Ti6Si2O in P-62m; r²SCAN; net magnetic moment: 0.00 μB/atom